Simulation summary

* AuGa2 on InGaAs2(001): r2SCAN meta-GGA interfacial energy σ 0.49 J m-2
* GaN(0001)–Hf2Si interface: r2SCAN meta-GGA interfacial energy σ -2.21 J m-2
* ZnO(10-10)–Rh interface: r2SCAN meta-GGA interfacial energy σ 2.03 J m-2
* Mo3Si on O-terminated diamond(111): r2SCAN meta-GGA interfacial energy σ -3.69 J m-2
* N-terminated diamond(111)–TiGe2 interface: r2SCAN meta-GGA interfacial energy σ 4.61 J m-2
* InP(001)–ScSi interface: r2SCAN meta-GGA interfacial energy σ -1.20 J m-2
* Ti5Ge3 on Si(110): r2SCAN meta-GGA interfacial energy σ 0.0452 J m-2
* GaSb(001)–Mg interface: r2SCAN meta-GGA interfacial energy σ 0.13 J m-2
* Nb6C5 on 3C-SiC(110): r2SCAN meta-GGA interfacial energy σ 2.04 J m-2
* AlAs(001)–CoSi interface: r2SCAN meta-GGA interfacial energy σ 1.87 J m-2
* c-BN(001)–Ta2Co interface: r2SCAN meta-GGA interfacial energy σ 3.79 J m-2
* ScGe on 6H-SiC(0001): r2SCAN meta-GGA interfacial energy σ 1.73 J m-2
* β-Ga2O3(100)–Cr3Ga interface: r2SCAN meta-GGA interfacial energy σ 2.23 J m-2
* CaSi on BeTe(001): r2SCAN meta-GGA interfacial energy σ -0.672 J m-2
* 4H-SiC(0001)–ZrN interface: r2SCAN meta-GGA interfacial energy σ 1.11 J m-2
* Si(111)–PtSi interface, with Sb segregated at the interface: r2SCAN meta-GGA interfacial energy σ 0.85 J m-2
* AlP(001)–AuIn2 interface: r2SCAN meta-GGA interfacial energy σ 0.94 J m-2
* Si(001)–TaSi2 interface, with F segregated at the interface: r2SCAN meta-GGA interfacial energy σ 0.99 J m-2
* 3C-SiC(001)–PdSn4 interface: r2SCAN meta-GGA interfacial energy σ 1.31 J m-2
* Ni on InAlP2(001): r2SCAN meta-GGA interfacial energy σ -0.0610 J m-2
* InAs(001)–La interface: r2SCAN meta-GGA interfacial energy σ -4.65 J m-2
* ScPd2Ga on F-terminated diamond(110): r2SCAN meta-GGA interfacial energy σ -3.46 J m-2
* O-terminated diamond(001)–WIr interface: r2SCAN meta-GGA interfacial energy σ -0.28 J m-2
* GaN(10-10)–BeAu interface: r2SCAN meta-GGA interfacial energy σ 0.54 J m-2
* Ta2Si on SiGe(001): r2SCAN meta-GGA interfacial energy σ 1.36 J m-2
* ZnS(110)–YIn3 interface: r2SCAN meta-GGA interfacial energy σ -0.33 J m-2
* NiSi2 on InAlP2(110): r2SCAN meta-GGA interfacial energy σ 0.812 J m-2
* Li on diamond(001): r2SCAN meta-GGA interfacial energy σ 2.53 J m-2
* CoAl on SiGe(001): r2SCAN meta-GGA interfacial energy σ 1.39 J m-2
* AlP(001)–RhGa interface: r2SCAN meta-GGA interfacial energy σ 1.00 J m-2
* BaSi on Si(001), with segregated Sb: r2SCAN meta-GGA interfacial energy σ 0.23 J m-2
* GaN(000-1)–ZrOs interface: r2SCAN meta-GGA interfacial energy σ 1.80 J m-2